Computed values

When ordered YNi₂GeSb₀.₅As₀.₅ (space group Amm2) is calculated with PBEsol+DMFT, the linear specific heat coefficient γ is 5.115 mJ/(mol K²).
We ran PBEsol+DMFT on Zr2VFe3 (space group R-3m) (at 8 GPa) and found that its linear specific heat coefficient γ is 42.438 mJ/(mol K²).
When W₂TiN₃ (space group Cm) is calculated with PBEsol+DMFT, the linear specific heat coefficient γ is 4.806 mJ/(mol K²).
When MoHfCN (space group P3m1) is calculated with PBEsol+DMFT, the linear specific heat coefficient γ is 4.028 mJ/(mol K²).
When WNbB₂ (space group Pmc2₁) is calculated with PBEsol+DMFT, the linear specific heat coefficient γ is 3.884 mJ/(mol K²).
We ran PBEsol+DMFT on FeNb₄Zr₂As₂ (space group Amm2) and found that its linear specific heat coefficient γ is 10.503 mJ/(mol K²).
We ran PBEsol+DMFT on the (11-20) surface of Ir2CoZn (space group R3m) (6.7 Å film) and found that its linear specific heat coefficient γ is 46.64 mJ/(mol K²).
When WV (space group Fd-3m) is calculated with PBEsol+DMFT, the linear specific heat coefficient γ is 5.684 mJ/(mol K²).
We ran PBEsol+DMFT on NbZrHf₂N₄ (space group Pmmm) and found that its linear specific heat coefficient γ is 6.624 mJ/(mol K²).
We ran PBEsol+DMFT on AlMn₄C₂As (space group P6̄m2) and found that its linear specific heat coefficient γ is 99.92 mJ/(mol K²).
We ran PBEsol+DMFT on the PtCo₂Ir (1 0 0) surface (space group P4/nmm) (7.4 Å film) and found that its linear specific heat coefficient γ is 45.80 mJ/(mol K²).
When TiHfCr4 (space group F-43m) is calculated with PBEsol+DMFT, the linear specific heat coefficient γ is 9.282 mJ/(mol K²).
When FeZrBC (space group P4/nmm) is calculated with PBEsol+DMFT (remark: not the ground state), the linear specific heat coefficient γ is 13.592 mJ/(mol K²).
When InAuNb (space group P6₃/mmc) is calculated with PBEsol+DMFT, the linear specific heat coefficient γ is 9.924 mJ/(mol K²).
When FeCo3Ni2 (space group P3m1) is calculated with PBEsol+DMFT, the linear specific heat coefficient γ is 71.58 mJ/(mol K²).
When Co₂MgAs₂ (space group Fmmm) is calculated with PBEsol+DMFT, the linear specific heat coefficient γ is 17.680 mJ/(mol K²).